Simulation summary

With HSE06, we obtain for intermetallic Pt3Li2 (P-3m1) a unit-cell volume of 69.76 Å³, a number of formula units Z of 1 and a volume per atom of 13.95 Å³.
With r2SCAN, we obtain for the hafnium niobium sulfide Hf3Nb2S10 (I4/mmm) a unit cell volume of 577.6 Å³ and a number of formula units Z of 2.
With PET-OMat-S (machine-learned potential), we obtain for the scandium platinum phosphide ScPt5P (P4/mmm) a conventional cell volume of 110.9 Å³, a number of formula units Z of 1 and a volume per atom of 15.85 Å³.
Calculations on ordered Al0.75Ga0.25N (P3m1) with r2SCAN yield a cell volume (8 atoms) of 85.20 Å³.
With r2SCAN+rVV10, we obtain for Tl2Au2ThTe4 (C2/m) a conventional cell volume of 546.1 Å³ and a number of atoms in the cell of 18.
With PET-OMat-S (machine-learned potential), we obtain for intermetallic MnZn (Pm-3m) a unit cell volume (2 atoms) of 27.22 Å³.
Calculations on the tantalum iridium oxide TaIr3O8 (Cmmm) with PBE yield a cell volume V of 271.8 Å³ and a number of formula units Z of 2.
With r2SCAN+rVV10, we obtain for Ca4SiAs (I4mm) a volume of the conventional unit cell of 327.8 Å³, a number of atoms in the cell of 12 and a volume per atom of 27.32 Å³.
Calculations on Sr2Au3Ge (R-3m) with rev-vdW-DF2 yield a unit cell volume (hexagonal axes) of 408.4 Å³ and a number of formula units Z of 3.
With r2SCAN0, we obtain for the strontium magnesium fluoride Sr2MgF6 (P-3m1) a unit cell volume of 110.9 Å³ and a number of formula units Z of 1.
Calculations on MgSc2TaS6 (C2/m) with r2SCAN+rVV10 yield a volume of the unit cell of 806.4 Å³ and a number of formula units Z of 4.
Calculations on the iridium platinum silicide IrPt3Si4 (Pm) with MACE-MPA-0 (machine-learned potential) yield a unit cell volume of 120.2 Å³ and a number of formula units Z of 1.
Calculations on Ta2Co6B (Fm-3m) with PBEsol yield a conventional cell volume of 393.7 Å³ and a number of atoms in the cell of 36.
Calculations on RbMgCl3 (Pm-3m) with PBEsol+D3 yield a volume of the conventional unit cell (5 atoms) of 121.4 Å³.
With PET-OMat-S (machine-learned potential), we obtain for the zirconium titanium oxide Zr3TiO (Pm-3m) a unit-cell volume of 90.27 Å³ and a number of formula units Z of 1.
Calculations on Gd2SbO2 (I4/mmm) with r2SCAN yield a cell volume V of 202.5 Å³ and a number of atoms in the cell of 10.
With PBEsol, we obtain for W3Mn (Pm-3n) (remark: doubtful) a volume of the unit cell (8 atoms) of 116.2 Å³.
Calculations on NbVO4F2 (P3) with r2SCAN+rVV10 yield a unit-cell volume (Z = 3) of 297.6 Å³.
With r2SCAN+SOC, we obtain for CdHgZn2Se4 (I-4) a volume of the unit cell of 410.2 Å³ and a number of formula units Z of 2.
With PBE, we obtain for PdCuIn (P3m1) a unit cell volume (6 atoms) of 98.55 Å³ and a volume per atom of 16.42 Å³.
Calculations on AgI (Fm-3m) with HSE06+D3 yield a unit cell volume (Z = 4) of 215.9 Å³.
Calculations on CsTaNF3 (P-62m) with r2SCAN+rVV10 yield a unit cell volume (Z = 3) of 321.5 Å³.
Calculations on InRuIrSn (Imm2) with HISS yield a unit cell volume of 129.8 Å³ and a number of formula units Z of 2.
With PBEsol, we obtain for intermetallic TaRuCo2 (P4/mmm) a unit cell volume (Z = 1) of 50.12 Å³ and a volume per atom of 12.53 Å³.